First-principles data

SnPd4MgSc2 (space group R-3m)
functional: DFT-r2SCAN
⟨q_Bader⟩(Sc): 1.63 e
⟨q_Bader⟩(Mg): 1.57 e
⟨q_Bader⟩(Pd): -1.24 e
⟨q_Bader⟩(Sn): 0.14 e

Ti3P (space group P42/n)
functional: DFT-r2SCAN
⟨q_Bader⟩(Ti): 0.74 e
⟨q_Bader⟩(P): -2.22 e

Ga3Fe5Ge2 (space group Cmcm)
functional: DFT-r2SCAN
⟨q_Bader⟩(Fe): 0.08 e
⟨q_Bader⟩(Ga): 0.05 e
⟨q_Bader⟩(Ge): -0.28 e

ReK3H8 (space group I-42m)
functional: DFT-r2SCAN
⟨q_Bader⟩(K): 0.81 e
⟨q_Bader⟩(Re): 1.00 e
⟨q_Bader⟩(H): -0.43 e

H5IO6 (space group P21/c)
functional: r2SCAN+rVV10
⟨q_Bader⟩(H): 0.66 e
⟨q_Bader⟩(I): 3.69 e
⟨q_Bader⟩(O): -1.16 e

TeSe3O (space group P1)
functional: r2SCAN+rVV10
⟨q_Bader⟩(Te): 1.61 e
⟨q_Bader⟩(Se): -0.14 e
⟨q_Bader⟩(O): -1.18 e

Zr4Cu3Ga (space group Pmm2)
functional: DFT-r2SCAN
⟨q_Bader⟩(Zr): 1.25 e
⟨q_Bader⟩(Cu): -1.26 e
⟨q_Bader⟩(Ga): -1.23 e

Li3(NH2)2I (space group Cmc21)
functional: DFT-r2SCAN
⟨q_Bader⟩(Li): 0.89 e
⟨q_Bader⟩(N): -1.55 e
⟨q_Bader⟩(H): 0.33 e
⟨q_Bader⟩(I): -0.86 e

InPd2La2 (space group Immm)
functional: DFT-r2SCAN
⟨q_Bader⟩(La): 1.38 e
⟨q_Bader⟩(Pd): -1.10 e
⟨q_Bader⟩(In): -0.56 e

Mn13Ge2 (space group P-1)
functional: DFT-r2SCAN
⟨q_Bader⟩(Mn): 0.14 e
⟨q_Bader⟩(Ge): -0.90 e

BiBa6Sb2As (space group P21/c)
functional: r2SCAN+rVV10
⟨q_Bader⟩(Ba): 1.27 e
⟨q_Bader⟩(Bi): -1.84 e
⟨q_Bader⟩(Sb): -1.92 e
⟨q_Bader⟩(As): -1.92 e

MnMoP (space group Pnma)
functional: DFT-r2SCAN
⟨q_Bader⟩(Mo): 0.72 e
⟨q_Bader⟩(Mn): 0.47 e
⟨q_Bader⟩(P): -1.19 e